First-principles data

Task: estimate the r2SCAN+U+rVV10 result for CsRb2MoCl6 [No. 59].
Answer: total magnetic moment per atom 0.0 μ_B/atom

Q: What does r2SCAN shifted to the HSE06 gap with spin–orbit coupling give for PbBiS2F [No. 129]?
A: The calculated absorption threshold measured from the band-gap energy is 0.00 eV, the E_onset (direct absorption, α = 10/μm) is 1.41 eV, the 589 nm absorption coefficient due to k-conserving transitions is 50 per μm and the ideal PCE at 0.5 μm absorber thickness (direct transitions only) is 26.8 %.

Task: estimate the DFT (LDA) result for InGaSTe2 [Cc] (remark: doubtful: it includes the strain energy of another functional's geometry).
Answer: E_form -0.4 eV atom⁻¹

Q: What does hybrid DFT (HSE06) give for a P-on-O substitution in a-AlO (atomic ratio Al:O = 40:60) (⟨…⟩ over sites) (remark: this method missed its lab check; a learned potential made the glass; often inside a band)?
A: The unrelaxed charge transition level from E_VBM, +1 → 0 in the +1 geometry is 5.53 eV and the vertical (Franck–Condon) +1 → 0 transition level below the CBM is 0.02 eV.

Q: What does DFT (r2SCAN) give for TaRhPd2 [No. 123]?
A: The plasma frequency ωp is 3.05 eV, the square root of the mean-square Fermi velocity is 6.21 ×10⁵ m/s, the figure of merit ρ0λ is 37.4 ×10⁻¹⁶ Ω m², the smallest intraband plasma frequency is 2.96 eV, the largest principal value of ωp is 3.23 eV and the resistivity × MFP along the best axis is 35.1 ×10⁻¹⁶ Ω m².

Q: What does r2SCAN+rVV10 give for SrTa3Se6 [P63/mcm]?
A: The volume is 24 Å3/atom.

Task: estimate the DFT (r2SCAN) result for low albite (NaAlSi3O8) (for T = 300 K).
Answer: τ_median of heat-conducting phonons 0.99 ps

Q: What does DFT (r2SCAN) give for LiAlSi2C3 [No. 36]?
A: The volume is 10 Å3/atom.

Q: What does DFT-PBEsol give for Ti6Nb3NiPd2 [No. 65] (shear strain of +1.12% between the [100] and [001] directions)?
A: The lowest zone-center optical phonon frequency (negative if imaginary) is 82.42 cm⁻¹.

Task: estimate the DFT (r2SCAN) result for NiCuP6 [Pn-3].
Answer: volume 16 Å3/atom

Task: estimate the HISS result for NiFe [No. 131] (Pmmm prior to relaxation).
Answer: calculated Eg 0.0 eV

Q: What does DFT (r2SCAN) give for La4Sn5Si2 [No. 10]?
A: The ρ is 6.48 g/cm³, the ΔE vs. competing phases is 27 meV per atom, the E_coh per atom is 4.51 eV atom⁻¹ and the Fermi-level density of states is 0.37 per eV per atom.